Computed values

| crystal | space group | system | theory | result |
|---|---|---|---|---|
| Zr2Au(001) slab | I4/mmm, No. 139 | terminated by half a plane of Au, with Zr beneath | DFT (r2SCAN) | work function 4.50 eV |
| URuGa5 | P4/mmm | - | DFT (r2SCAN) | largest local spin moment inside an integration sphere 2.23 Bohr magnetons |
| VPd5Au2 | Pbam | - | DFT (r2SCAN) | principal EFG component V_zz at the V site -1.80 ×10²¹ V/m²; size of the V NMR quadrupolar coupling C_Q 2.27 MHz; V NQR frequency ν_NQR (highest line) 0.484 MHz |
| WMo2Cr3 | Cmmm, No. 65 | - | DFT (r2SCAN) | ε_2^inter(3 eV) 29; ε_2^inter(5 eV) 17 |